DFT results

Formula	Symmetry	Theory	Bandgap (r2SCAN, SOC included) [eV]
O7RbSbZn4	P63mc, no. 186	r2SCAN + SOC	1.65
As2CaCe	R-3m, no. 166	r2SCAN + SOC	0.66